{"compound": "MgIn5", "space_group": "C2/m", "method": "DFT (r2SCAN)", "principal component of the electric field gradient at the magnesium site [×10²¹ V/m²]": 0.39, "EFG asymmetry (Mg)": 0.20, "unsigned quadrupole coupling constant (QCC) of Mg [MHz]": 1.90, "max. NQR freq. (Mg) [MHz]": 0.565}
{"compound": "CrTaO4", "space_group": "P2/c", "method": "r2SCAN+U", "mean free path at which the normalized cumulative κ_ph reaches 0.5 at 300 K in r²SCAN+U BTE calculations [nm]": 92.9, "four-phonon scattering fraction for heat-carrying modes at 300 K from the Boltzmann transport equation with r2SCAN+U [%]": 3.0}
{"compound": "Ta6Mo3Ir", "space_group": "P21/m", "method": "DFT (r2SCAN)", "Bader volume averaged over Ta sites [Å^3]": 15.5, "Bader volume averaged over Mo sites [Å^3]": 17.6, "Bader volume averaged over Ir sites [Å^3]": 21.6}
{"compound": "ScZrZn2", "space_group": "Cmcm", "method": "DFT (r2SCAN)", "(ρλ)_max (worst transport axis) [×10⁻¹⁶ Ω m²]": 26.1}
{"compound": "Ni3Co", "space_group": "P63/mmc", "system": "+2.4% biaxial strain in the (0001) plane, other dimensions held", "method": "MS-B86bl", "remark": "doubtful: the cells may be in different spin or electronic states, so their differences needn't come from the stated change", "electronic DOS in a window of about ±0.2 eV centered on the Fermi energy [states/eV per atom]": 0.926, "spin polarization near the Fermi level [%]": -67.59, "largest on-site spin moment [μ_B]": 1.971, "experiment": "unstrained Ni3Co (Fm-3m): ordered moment 1.9 μB (for Co, neutron diffraction)"}
{"compound": "InSnSb", "space_group": "Cm", "method": "DFT-LDA", "remark": "doubtful: it includes the strain energy of another functional's geometry", "formation energy per atom [eV per atom]": 0.0}
{"compound": "TiPt4Al", "space_group": "Cmmm", "method": "hybrid DFT (HSE06)", "remark": "without LO-TO splitting", "highest Γ-point phonon frequency [1/cm]": 367}
{"compound": "Al2AsS4", "space_group": "P4/nnc", "method": "DFT (r2SCAN)", "volumetric mass density [g cm⁻³]": 2.72}
{"compound": "amorphous As24Se76", "method": "r2SCAN+rVV10", "remark": "a learned potential made the glass; its conductivities tend to be high", "glass-limit thermal conductivity at 300 K from Cahill's formula [W/mK]": 0.24, "κ_min (Cahill-Pohl, high-T limit) [W/mK]": 0.24, "longitudinal speed of sound [km s⁻¹]": 2.04, "transverse speed of sound [km s⁻¹]": 1.06}
{"compound": "Rb2TcIBr5", "space_group": "I4mm", "method": "r2SCAN+rVV10", "valence-band hole effective mass within the ab plane [m_e]": 1.5, "hole eff. mass (c direction) [m_e]": 0.83}
{"compound": "Hf4VC3As2", "space_group": "P-3m1", "system": "double counting: fixed, bands: r2scan, kelvin: 600", "method": "r2SCAN+DMFT at 600 K with a fixed double counting", "magnetic-ion character at the poorer band edge in DMFT, set to 0 if gapless or if a wide band determines the gap [%]": 0.00}
{"compound": "Ca3La2Au4", "space_group": "P21/c", "method": "DFT (r2SCAN)", "bandgap calculated with spin–orbit coupling (SOC) [eV]": 0.00}
{"compound": "InCrTeO6", "space_group": "P-31c", "method": "r2SCAN+U", "ΔE_hull [meV per atom]": 13, "volumetric mass density [g cm⁻³]": 6.29, "SOC-corrected formation energy [eV per atom]": -1.771}
{"compound": "Al2Ge2O7", "space_group": "C2/c", "system": "holes", "method": "HSE06 with spin–orbit coupling", "remark": "The holes are so heavy that they may hop rather than move in bands, which the calculation assumes", "Seebeck coefficient (1e+18 cm⁻³ doping, 900 K) [μV/K]": 848, "Seebeck coefficient (1e+19 cm⁻³ doping, 900 K) [μV/K]": 650, "Seebeck coefficient (1e+20 cm⁻³ doping, 900 K) [μV/K]": 452, "Seebeck coefficient (1e+21 cm⁻³ doping, 900 K) [μV/K]": 256}
{"compound": "Ti4AuInN2", "space_group": "P-6m2", "method": "DFT (r2SCAN)", "electron-phonon coupling parameter λ_ep": 0.38, "Σλ_ν/λ for the three lowest phonon branches (ν = 1–3) [%]": 22, "superconducting critical temperature T_c [K]": 0.27, "T_c (anisotropic) [K]": 0.32, "Tc (McMillan) [K]": 0.34, "Allen–Dynes T_c [K]": 0.35}
{"compound": "Ti6Ni7Al16", "space_group": "Fm-3m", "system": "Sn_{Al} (12-fold site), 1/16 substitution", "method": "DFT-LDA", "remark": "doubtful: it includes the strain energy of another functional's geometry", "substitution energy E_sub [eV]": 1.0}